DFT results

DFT (r2SCAN) gives B19 PtMo a magnetic moment of 0.00 μB per formula unit.

DFT (r2SCAN) gives Bi4Co3MnO12 (space group P4mm) a magnetic moment of 0.00 μB per formula unit.

r2SCAN+U gives CoMg₂O₄ (space group #227) a magnetic moment of 0.00 μB per formula unit.

hybrid DFT (HSE06) gives Mo₂ScO₆ (space group #14) a magnetic moment of 0.00 μB per formula unit.

r2SCAN+rVV10 predicts that RhBa₂ (space group #225) has a magnetic moment of 0.00 μB per formula unit.

r2SCAN+rVV10 gives Na4NpSb3Te8 (space group R-3m) a magnetic moment of 0.00 μB per formula unit.

DFT (r2SCAN) gives Cr₃AlN₄ (space group #139) a magnetic moment of 0.00 μB per formula unit.

DFT (r2SCAN) predicts that YMn6Sn4Ge2 (space group P6/mmm) (remark: other calculations of this phase find no net moment) has a magnetic moment of 16.87 μB per formula unit.

r2SCAN+rVV10 predicts that RbSiF₅ (space group #8) has a magnetic moment of 0.00 μB per formula unit.

hybrid DFT (HSE06) gives InMoO3 (space group R-3) a magnetic moment of 0.00 μB per formula unit.

DFT (r2SCAN) predicts that PdSm₂O₄ (space group #64) (remark: 4f moments left out) has a magnetic moment of 0.00 μB per formula unit.

r2SCAN+rVV10 gives BiN₉ (space group #2) a magnetic moment of 0.00 μB per formula unit.